Simulation summary

Q: What does r2SCAN give for the N-N pair (N_O–N_O) in monoclinic HfO₂ (remark: N_O–N_O(+6) may not be converged)?
A: The Eb (isolated defects minus complex) for N_O•• + N_O•••• ⇌ (N_O-N_O)•••••• is 1.52 eV.

Q: What does HSE06 give for the Hf-Zr pair (Hf_Al–Zr_Al) in α-Al₂O₃ in R-3c?
A: The Eb (isolated defects minus complex) for Hf_Al• + Zr_Al• ⇌ (Hf_Al-Zr_Al)•• is -0.34 eV, the Eb (isolated defects minus complex) for Hf_Al• + Zr_Al× ⇌ (Hf_Al-Zr_Al)• is 0.69 eV, the Eb (isolated defects minus complex) for Hf_Al× + Zr_Al× ⇌ (Hf_Al-Zr_Al)× is 1.63 eV, the Eb (isolated defects minus complex) for Hf_Al× + Zr_Al′ ⇌ (Hf_Al-Zr_Al)′ is 2.23 eV and the Eb (isolated defects minus complex) for Hf_Al′ + Zr_Al′ ⇌ (Hf_Al-Zr_Al)′′ is 1.86 eV.

Task: estimate the HSE06 result for a vacancy of Hf next to a vacancy of O in HfZrO4 in Pc (an ordered alloy) (remark: the host may rearrange around v_Hf–v_O(0); v_Hf can rearrange into a lower defect).
Answer: Eb (isolated defects minus complex) for Vac_Hf′′ + Vac_O•• ⇌ (Vac_Hf-Vac_O)× 2.14 eV

Q: What does r2SCAN give for the Al-Y pair (Al_Ge–Y_Ge) in α-quartz GeO₂ in P3₁21 (remark: Al_Ge–Y_Ge can rearrange into a lower defect; Y_Ge can rearrange into a lower defect)?
A: The Eb (isolated defects minus complex) for Al_Ge× + Y_Ge× ⇌ (Al_Ge-Y_Ge)× is 1.32 eV, the Eb (isolated defects minus complex) for Al_Ge′ + Y_Ge× ⇌ (Al_Ge-Y_Ge)′ is 0.37 eV and the Eb (isolated defects minus complex) for Al_Ge′ + Y_Ge′ ⇌ (Al_Ge-Y_Ge)′′ is -0.80 eV.

Task: estimate the HSE06 result for the O-P pair (O_S–P_S) in 2H-MoS₂ in P6₃/mmc.
Answer: Eb (isolated defects minus complex) for O_S× + P_S′ + h⁺ ⇌ (O_S-P_S)× 0.11 eV and Eb (isolated defects minus complex) for O_S× + P_S′ ⇌ (O_S-P_S)′ -0.02 eV

Task: estimate the r2SCAN result for a cadmium divacancy (Vac_Cd–Vac_Cd) in zinc-blende CdTe in F-43m (remark: v_Cd–v_Cd(0) can rearrange into a lower defect; the host may rearrange around v_Cd–v_Cd(0); v_Cd–v_Cd can rearrange into a lower defect).
Answer: Eb (isolated defects minus complex) for Vac_Cd× + Vac_Cd× ⇌ (Vac_Cd-Vac_Cd)× 1.05 eV

Q: What does HSE06 give for the Cd-Zn pair (Cd_In–Zn_In) in zinc-blende InP (remark: Cd_In–Zn_In(-1) may not be converged)?
A: The Eb (isolated defects minus complex) for Cd_In′ + Zn_In′ + h⁺ ⇌ (Cd_In-Zn_In)′ is 0.03 eV.

Task: estimate the HSE06 result for Ti on Ga's site next to interstitial H in beta-Ga2O3 in C2/m.
Answer: Eb (isolated defects minus complex) for Fermi level at the host's own trapped hole's level -0.37 eV, Eb (isolated defects minus complex) for EF = Ev + Eg/2 -0.37 eV, Eb (isolated defects minus complex) for n-type limit, EF = Ec 0.02 eV and Eb (isolated defects minus complex) for neutral pair from neutral constituents 0.02 eV

Task: estimate the HSE06 result for Ca on Y's site next to interstitial H in cubic Y2O3 in Ia-3.
Answer: Eb (isolated defects minus complex) for Ca_Y× + Hᵢ• ⇌ (Ca_Y-Hᵢ)• 0.25 eV, Eb (isolated defects minus complex) for Ca_Y′ + Hᵢ• ⇌ (Ca_Y-Hᵢ)× 0.47 eV and Eb (isolated defects minus complex) for Ca_Y′ + Hᵢ′ ⇌ (Ca_Y-Hᵢ)′′ -0.29 eV

Task: estimate the HSE06 result for the Bi-Si pair (Bi_Ge–Si_Ge) in diamond-cubic Ge in Fd-3m.
Answer: Eb (isolated defects minus complex) for Bi_Ge• + Si_Ge× ⇌ (Bi_Ge-Si_Ge)• -0.03 eV

Q: What does HSE06 give for the Be-vacancy pair (Be_B–Vac_B) in c-BN (remark: Be_B–v_B(-3) may not be converged; Be_B–v_B can rearrange into a lower defect)?
A: The Eb (isolated defects minus complex) for Be_B′ + Vac_B′′ ⇌ (Be_B-Vac_B)′′′ is -1.08 eV.

Q: What does PBE0 give for the La-H pair (La_Zr–Hᵢ) in monoclinic ZrO₂ (remark: the host may rearrange around La_Zr–H_i(+2); the host may rearrange around La_Zr(+1))?
A: The Eb (isolated defects minus complex) for La_Zr• + Hᵢ• ⇌ (La_Zr-Hᵢ)•• is 0.13 eV.